Computed values

HfCo₄Ir (space group F4̄3m), Ir-193 Moessbauer spectrometry | r2SCAN | Ir Mössbauer shift δ (w.r.t. Ir metal): 0.25 mm/s | quadrupole splitting (QS) at the Ir site: 0.00 mm/s
DyIr₂Si₂ (space group I4/mmm), Ir-193 Moessbauer spectrometry | r2SCAN | Ir Mössbauer shift δ (w.r.t. Ir metal): -0.08 mm/s
Ba₃HfIr₂O₉ (space group P6₃/mmc), Ir-193 Moessbauer spectrometry | r2SCAN | Ir Mössbauer shift δ (w.r.t. Ir metal): -0.93 mm/s
Hf2IrAu3 (space group P4mm), 193Ir Mössbauer spectrum | r2SCAN | Ir Mössbauer shift δ (w.r.t. Ir metal): 0.23 mm/s
Sc₄IrPt₃ (space group Pmmm), Ir-193 Moessbauer spectrometry | r2SCAN | Ir Mössbauer shift δ (w.r.t. Ir metal): 1.40 mm/s
Y10IrAl3 (space group P63/mmc), 193Ir Mössbauer spectrum | r2SCAN | Ir Mössbauer shift δ (w.r.t. Ir metal): 2.87 mm/s
LiIrB (space group Fddd), 193Ir Mössbauer spectrum | r2SCAN | Ir Mössbauer shift δ (w.r.t. Ir metal): 0.89 mm/s
Mg₈IrGe₂ (space group C2/m), Ir-193 Moessbauer spectrometry | r2SCAN | Ir Mössbauer shift δ (w.r.t. Ir metal): 0.52 mm/s
Y2Ru4IrB4 (space group Fmmm), 193Ir Mössbauer spectrum | r2SCAN | Ir Mössbauer shift δ (w.r.t. Ir metal): 0.70 mm/s
ScZrIrPt (space group F4̄3m), Ir-193 Moessbauer spectrometry | r2SCAN | Ir Mössbauer shift δ (w.r.t. Ir metal): 1.82 mm/s | quadrupole splitting (QS) at the Ir site: 0.00 mm/s
Sc₂IrGa₅ (space group I4/mmm), Ir-193 Moessbauer spectrometry | r2SCAN | Ir Mössbauer shift δ (w.r.t. Ir metal): 0.20 mm/s
ZrIrSi (space group P6̄2m), Ir-193 Moessbauer spectrometry | r2SCAN | Ir Mössbauer shift δ (w.r.t. Ir metal): 0.16 mm/s
Y2Ir2ZnAl (space group Ibam), 193Ir Mössbauer spectrum | r2SCAN | Ir Mössbauer shift δ (w.r.t. Ir metal): 1.89 mm/s
ScZrIrCu (space group F4̄3m), Ir-193 Moessbauer spectrometry | r2SCAN | Ir Mössbauer shift δ (w.r.t. Ir metal): 2.19 mm/s | quadrupole splitting (QS) at the Ir site: 0.00 mm/s
RbIrTe₂ (space group R3̄m), Ir-193 Moessbauer spectrometry | r2SCAN+rVV10 | Ir Mössbauer shift δ (w.r.t. Ir metal): -0.86 mm/s
SrIrPdGa₂ (space group P4/nmm), Ir-193 Moessbauer spectrometry | r2SCAN | Ir Mössbauer shift δ (w.r.t. Ir metal): 1.00 mm/s
Zr4IrAu (space group P4/mmm), 193Ir Mössbauer spectrum | r2SCAN | Ir Mössbauer shift δ (w.r.t. Ir metal): 1.66 mm/s
Dy₅Ir₄Si₁₀ (space group P4/mbm), Ir-193 Moessbauer spectrometry | r2SCAN | Ir Mössbauer shift δ (w.r.t. Ir metal): 0.52 mm/s